FeGaGe [F$\bar{4}$3m] by SCAN -> unit cell volume (12 atoms) 174.8 Å³